First-principles data

With r2SCAN, we obtain for orthorhombic BiPd14Pt (Amm2) a sizes of spin moments (with spin-orbit coupling, Pt) of 0.11 μB and a net spin moment (with spin-orbit coupling) of 2.28 μB per formula unit.
With r2SCAN+U, we obtain for triclinic CuF6Pb (P-1) a sizes of spin moments (with spin-orbit coupling, Cu) of 0.82 μB.